Computed values

Compound, Symmetry, Case, Method, Computed bandgap [eV], experiment
CsNpCl6, R-3m, -, DFT-HSE06, 2.7, -
Mn3Sn3Te2O16, Cm, -, r2SCAN+U, 0.3, -
Ag3ScIn2Te6, C2, -, r2SCAN0, 2.2, -
Sr2ZnRhO5, Cmc2_1, -, DFT-HSE06, 1.5, -
Si2GeC, P-4m2, -, DFT (LDA), 0.0, -
Na2BeGeAs2, P3m1, -, DFT-HSE06, 1.6, -
Al2BPAs2, P3m1, -, revM11, 5.5, -
LaFBr2, P6_3/mmc, +0.75% [11-20] uniaxial strain, rVV10, 3.3, -
CuF3, R-3c, -1.2% equibiaxial strain in (10-10), WC, 0.0, -
Y3Mg2Sn, P-3m1, -, DFT-r2SCAN, 0.0, -
Rb2Gd2TeS3, P3m1, -, DFT-HSE06, 1.8, -
NZP-type BaTi4(PO4)6, -, -, DFT-HSE06, 4.7, -
Cs4Tl4Te4SeS, P-1, -, DFT-PBEsol, 0.0, -
Cs2PtPo2, Immm, -, DFT-HSE06, 1.3, -
VO2(R), -, -, r2SCAN+D3(BJ)-ATM, 0.0, "VO2 (monoclinic M1, P21/c): band gap 0.7 eV (approximate, insulating phase below 68 C)"
BaCa3Ni, Pm-3m, -, DFT-r2SCAN, 0.0, -